{"formula": "CuI2Cl", "sg": "P21/m", "xc": "SevenNet-l3i5 (machine-learned potential)", "conventional cell volume (Z = 2) [Å³]": 261.0}
{"formula": "ε-Ag3Sn", "sg": "Pmmn", "xc": "PBE", "volume of the conventional unit cell [Å³]": 156.4, "number of formula units Z": 2}
{"formula": "Nb2Ca3Sr3O8", "sg": "Fmmm", "xc": "PBEsol", "unit-cell volume [Å³]": 869.4, "number of formula units Z": 4, "volume per atom [Å³]": 13.59}
{"formula": "Nb2Ag2MgBaO8", "sg": "P-3", "xc": "PBEsol", "unit cell volume [Å³]": 200.3, "number of atoms in the cell": 14, "volume per atom [Å³]": 14.30}
{"formula": "cubic perovskite BaSiO3", "sg": "Pm-3m", "xc": "r2SCAN+rVV10", "cell volume [Å³]": 54.05, "number of atoms in the cell": 5, "volume per atom [Å³]": 10.81}
{"formula": "karrooite (Ti2MgO5)", "sg": "Cmcm", "xc": "rigid-ion Morse (force field)", "unit cell volume [Å³]": 372.8, "number of formula units Z": 4, "volume per atom [Å³]": 11.65}
{"formula": "Zr2HfN3", "sg": "I4/mmm", "xc": "PET-OMat-S (machine-learned potential)", "cell volume [Å³]": 143.8, "number of formula units Z": 2, "volume per atom [Å³]": 11.98}
{"formula": "CuRbCl2", "sg": "C2/m", "xc": "r²SCAN", "cell volume V [Å³]": 322.5, "number of atoms in the cell": 8}
{"formula": "Al3IrMg2", "sg": "R-3m", "xc": "vdW-DF3-opt2", "unit-cell volume (hexagonal axes) [Å³]": 300.7, "number of atoms in the cell": 18, "volume per atom [Å³]": 16.71}
{"formula": "Ca3GeAs", "sg": "Pm-3m", "xc": "MS2", "volume of the unit cell [Å³]": 163.8, "number of atoms in the cell": 5}
{"formula": "Cs2O", "sg": "P63/mmc", "xc": "r²SCAN", "cell volume [Å³]": 184.6, "number of formula units Z": 2}
{"formula": "CoNiCuAl2", "sg": "P3m1", "xc": "AM05", "cell volume V [Å³]": 64.41, "number of formula units Z": 1}
{"formula": "Lu2C3N6", "sg": "R-3c", "xc": "r²SCAN", "volume of the conventional unit cell (hexagonal axes) [Å³]": 1003, "number of formula units Z": 6, "volume per atom [Å³]": 15.19}
{"formula": "NiLa3", "sg": "Pnma", "xc": "r2SCAN0", "cell volume [Å³]": 514.2, "number of formula units Z": 4}
{"formula": "PtIrRh", "sg": "P3m1", "xc": "r²SCAN", "cell volume V [Å³]": 129.9, "number of formula units Z": 3}
{"formula": "PbLi2F6", "sg": "P-31m", "xc": "PBEsol", "unit cell volume [Å³]": 102.9, "number of formula units Z": 1, "volume per atom [Å³]": 11.43}
{"formula": "CsCl-type LiAg", "xc": "PBEsol+D3(BJ)", "cell volume V (2 atoms) [Å³]": 27.79, "volume per atom [Å³]": 13.90}
{"formula": "WCuCsS4", "sg": "P21/m", "xc": "r2SCAN+rVV10", "unit cell volume [Å³]": 376.6, "number of atoms in the cell": 14}
{"formula": "In2B3As4Sb", "sg": "Cm", "xc": "LDA", "volume of the unit cell [Å³]": 377.6, "number of atoms in the cell": 20, "volume per atom [Å³]": 18.88}
{"formula": "wurtzite CuH", "xc": "optB88-vdW", "volume of the conventional unit cell [Å³]": 32.68, "number of formula units Z": 2, "volume per atom [Å³]": 8.170}
{"formula": "Be2As2O7", "sg": "R-3", "xc": "r2SCAN+rVV10", "unit cell volume (hexagonal axes) [Å³]": 465.0, "number of atoms in the cell": 33}
{"formula": "Li5PO", "sg": "F-43m", "xc": "PET-OMat-S (machine-learned potential)", "cell volume [Å³]": 412.5, "number of formula units Z": 4}
{"formula": "CoRh", "sg": "P-6m2", "xc": "PBEsol", "unit cell volume (2 atoms) [Å³]": 24.60}
{"formula": "PtS", "sg": "P42/mmc", "xc": "PET-OMATPES (a learned potential that was trained on r2SCAN), at its own relaxed structure and not DFT's", "volume of the unit cell (Z = 2) [Å³]": 74.68}
{"formula": "AlPdPr", "sg": "P-62m", "xc": "r²SCAN", "unit cell volume (Z = 3) [Å³]": 193.0}
{"formula": "Sn3PbO8", "sg": "Pmn21", "xc": "r2SCAN+rVV10", "volume of the conventional unit cell (Z = 2) [Å³]": 299.3, "volume per atom [Å³]": 12.47}
{"formula": "Fe2Ni", "sg": "Cmcm", "xc": "PET-OMat-S (machine-learned potential)", "unit-cell volume [Å³]": 137.4, "number of formula units Z": 4}
{"formula": "VWSi4", "sg": "P4/mmm", "xc": "r2SCAN+rVV10", "volume of the unit cell [Å³]": 77.58, "number of atoms in the cell": 6}
{"formula": "BPH4", "sg": "Pmmn", "xc": "r2SCAN+rVV10", "unit cell volume (12 atoms) [Å³]": 120.5}
{"formula": "CO2", "sg": "I-4m2", "xc": "LDA", "unit-cell volume [Å³]": 186.1, "number of formula units Z": 8}
{"formula": "Ta2NbC2", "sg": "R-3m", "xc": "r2SCAN+SOC", "conventional cell volume (hexagonal axes, Z = 3) [Å³]": 191.8}
{"formula": "zinc blende BeSe", "xc": "PET-OMat-S (machine-learned potential)", "cell volume V (8 atoms) [Å³]": 138.9}